Computed values

We ran r2SCAN+rVV10 on La3RhNTe (P21/m) and found that its density of states at the Fermi level with spin-orbit coupling is 0.51 per eV per atom. We ran r2SCAN meta-GGA on calcite calcium carbonate (at 300 K) and found that its frequency below which phonons contribute 50% of κ_L is 89 cm⁻¹ and its frequency below which phonons contribute 90% of κ_L is 252 cm⁻¹. When Cs5F4Cl (C2/m) is calculated with r2SCAN+D3(BJ)-ATM, the effective mass of electrons is 0.42 mₑ. When Ag3PO4 (silver phosphate) (P-43n) is calculated with HSE06 with spin–orbit coupling, the intrinsic Seebeck coefficient at 900 K is -646 μV/K. We ran r2SCAN+rVV10 on the (131) surface of Sr5CaTe6 (C2/m) (ending in Sr5CaTe6 over Sr5CaTe6) and found that its calculated E_gap at the surface is 2.05 eV. When NaAgV2O4F4 (P2/c) is calculated with r2SCAN meta-GGA, the mean atoms-in-molecules (AIM) charge on Na is 0.91 e, the mean atoms-in-molecules (AIM) charge on Ag is 0.89 e, the mean atoms-in-molecules (AIM) charge on V is 2.37 e, the mean atoms-in-molecules (AIM) charge on O is -0.91 e and the mean atoms-in-molecules (AIM) charge on F is -0.72 e. We ran r2SCAN meta-GGA on CrIr2Pd (11-20) (R-3m) (6.7 Å film) and found that its average nearest-neighbor distance is 2.499 angstrom, its slab thickness between the outermost nuclei is 5.503 angstrom and its shortest interatomic distance is 2.375 angstrom. We ran r2SCAN with HSE06 band edges on Co at the Ba position (Co(Ba)) in rhombohedral barium titanate (R3m) and found that its ZPL of the conduction-band-to-defect transition (initial charge state +1) is 2.43 eV, its d_FC (electron capture, initial charge state +1) is 0.94 eV, its average phonon energy ⟨ħω⟩ for electron trapping at a defect of charge +1 is 65 meV and its lower bound to the Huang-Rhys S factor for electron capture at a centre in charge state +1 is 14.5. We ran HSE06 hybrid DFT on Li6Nb2O7 (P-1) and found that its calculated band gap is 1.29 eV. We ran HSE06 hybrid DFT on zircon-type hafnium silicate (+1% biaxial strain in the (100) plane) and found that its calculated smallest valence-to-conduction band gap at the same k-point is 7.481 eV. We ran r2SCAN meta-GGA on Ba2MgRe2N6 (R-3m) and found that its V_zz at the N nucleus is 7.26 ×10²¹ V/m², its asymmetry parameter η of the N EFG tensor is 0.29, its absolute value of the nuclear quadrupole coupling constant of nitrogen is 3.59 MHz and its highest nuclear quadrupole resonance frequency of nitrogen is 2.95 MHz. We ran r2SCAN with HSE06 band edges on Y vacancy in Y4Ti3GeO14 (R-3m) (site 3a at 0 0 0, in the growth that favours it most) and found that its formation energy E_f of the defect with charge +3 for a Fermi level at the top of the valence band is 2.72 eV, its formation energy E_f of the defect with charge +2 for a Fermi level at the top of the valence band is 3.53 eV, its formation energy E_f of the defect with charge +1 for a Fermi level at the top of the valence band is 4.01 eV, its formation energy E_f of the defect with charge 0 for a Fermi level at the top of the valence band is 4.81 eV and its formation energy E_f of the defect with charge -3 for a Fermi level at the top of the valence band is 7.33 eV.